Simulation summary

2H-MoSeS in P63mc by r²SCAN+rVV10 -> main component Vzz of the EFG tensor at Mo -7.24 ×10²¹ V/m², asymmetry parameter η of the Mo EFG tensor 0.00, absolute value of eQV_zz/h at the molybdenum nucleus 3.85 MHz, highest-frequency Mo NQR line 1.15 MHz, main component Vzz of the EFG tensor at Se -10.9 ×10²¹ V/m², asymmetry parameter η of the Se EFG tensor 0.00
RaGeF6 in R-3 by r²SCAN -> main component Vzz of the EFG tensor at F 13.4 ×10²¹ V/m², asymmetry parameter η of the F EFG tensor 0.22
wurtzite mercuric telluride in #186 by r²SCAN+rVV10 -> main component Vzz of the EFG tensor at Te 1.08 ×10²¹ V/m², asymmetry parameter η of the Te EFG tensor 0.00
lanthanum magnesium aluminum sulfide La3MgAlS7 in #173 by r²SCAN -> main component Vzz of the EFG tensor at La 10.3 ×10²¹ V/m², asymmetry parameter η of the La EFG tensor 0.87, absolute value of eQV_zz/h at the lanthanum nucleus 51.3 MHz, highest-frequency La NQR line 10.1 MHz, main component Vzz of the EFG tensor at Mg -0.089 ×10²¹ V/m², asymmetry parameter η of the Mg EFG tensor 0.00
calcium silver tungsten oxide CaAgW2O8 in #2 by r²SCAN -> main component Vzz of the EFG tensor at Ag 3.54 ×10²¹ V/m², asymmetry parameter η of the Ag EFG tensor 0.45, main component Vzz of the EFG tensor at Ca 4.93 ×10²¹ V/m², asymmetry parameter η of the Ca EFG tensor 0.23, absolute value of eQV_zz/h at the calcium nucleus 4.87 MHz, highest-frequency Ca NQR line 1.04 MHz
Cu4Au2Al in I4/mmm by r²SCAN -> main component Vzz of the EFG tensor at Cu 2.70 ×10²¹ V/m², asymmetry parameter η of the Cu EFG tensor 0.68, absolute value of eQV_zz/h at the copper nucleus 14.4 MHz, highest-frequency Cu NQR line 7.71 MHz, main component Vzz of the EFG tensor at Al 0.60 ×10²¹ V/m², asymmetry parameter η of the Al EFG tensor 0.00
Mg4Pd2In intermetallic in #194 by r²SCAN -> main component Vzz of the EFG tensor at In 14.4 ×10²¹ V/m², asymmetry parameter η of the In EFG tensor 0.00, absolute value of eQV_zz/h at the indium nucleus 268 MHz, highest-frequency In NQR line 44.7 MHz
Cm3Re2O10 in #12 by r²SCAN -> main component Vzz of the EFG tensor at Re 14.9 ×10²¹ V/m², asymmetry parameter η of the Re EFG tensor 0.06, absolute value of eQV_zz/h at the rhenium nucleus 697 MHz, highest-frequency Re NQR line 209 MHz
InSnSb in P3m1 by r²SCAN+rVV10 -> main component Vzz of the EFG tensor at In -3.13 ×10²¹ V/m², asymmetry parameter η of the In EFG tensor 0.00, absolute value of eQV_zz/h at the indium nucleus 58.4 MHz, highest-frequency In NQR line 9.74 MHz, main component Vzz of the EFG tensor at Sn -2.92 ×10²¹ V/m², asymmetry parameter η of the Sn EFG tensor 0.00
sodium chloride Na3Cl in #123 by r²SCAN+rVV10 -> main component Vzz of the EFG tensor at Cl 1.70 ×10²¹ V/m², asymmetry parameter η of the Cl EFG tensor 0.00, absolute value of eQV_zz/h at the chlorine nucleus 3.36 MHz, highest-frequency Cl NQR line 1.68 MHz
lead zinc fluoride PbZn2F6 in #162 by r²SCAN -> main component Vzz of the EFG tensor at F -6.20 ×10²¹ V/m², asymmetry parameter η of the F EFG tensor 0.04
HfNi2Sn2 intermetallic in #129 by r²SCAN -> main component Vzz of the EFG tensor at Hf 11.4 ×10²¹ V/m², asymmetry parameter η of the Hf EFG tensor 0.00, absolute value of eQV_zz/h at the hafnium nucleus 927 MHz, highest-frequency Hf NQR line 199 MHz
MgRu3Si2 in P4/mmm by r²SCAN -> main component Vzz of the EFG tensor at Mg 0.73 ×10²¹ V/m², asymmetry parameter η of the Mg EFG tensor 0.00, absolute value of eQV_zz/h at the magnesium nucleus 3.51 MHz, highest-frequency Mg NQR line 1.05 MHz, main component Vzz of the EFG tensor at Si -0.16 ×10²¹ V/m², asymmetry parameter η of the Si EFG tensor 0.00
Hf2Co2Pt intermetallic in #127 by r²SCAN -> main component Vzz of the EFG tensor at Hf 10.2 ×10²¹ V/m², absolute value of eQV_zz/h at the hafnium nucleus 831 MHz, highest-frequency Hf NQR line 177 MHz, main component Vzz of the EFG tensor at Co 3.81 ×10²¹ V/m²
C2H8AgAsF6N2 in #62 by r²SCAN+rVV10 -> main component Vzz of the EFG tensor at Ag -25.3 ×10²¹ V/m², asymmetry parameter η of the Ag EFG tensor 0.09, main component Vzz of the EFG tensor at C 2.63 ×10²¹ V/m², asymmetry parameter η of the C EFG tensor 0.30, main component Vzz of the EFG tensor at As -0.84 ×10²¹ V/m², asymmetry parameter η of the As EFG tensor 0.05
cesium thallium zinc fluoride CsTlZnF4 in #11 by r²SCAN -> main component Vzz of the EFG tensor at Zn 2.46 ×10²¹ V/m², asymmetry parameter η of the Zn EFG tensor 0.05, absolute value of eQV_zz/h at the zinc nucleus 7.25 MHz, highest-frequency Zn NQR line 2.17 MHz